First-principles data

HfTa63N64 (space group Fm-3m) was studied in r2SCAN, where its volume of the unit cell (Z = 4) equals 5504 Å³.
In2SeCl4 (space group No. 139) was studied in r2SCAN, where its unit cell volume (Z = 2) equals 434.8 Å³.
Within PET-OMat-S (machine-learned potential), Ti5VSn2O2 (space group No. 38) (remark: doubtful: it relaxed to a cell whose proportions differ from the given one's by over 8%) is found to have a volume of the conventional unit cell (20 atoms) of 301.8 Å³ and a volume per atom of 15.09 Å³.
Sn3MgO4 (space group No. 38) was studied in LDA, where its unit-cell volume (Z = 2) equals 267.6 Å³ and its volume per atom equals 16.72 Å³.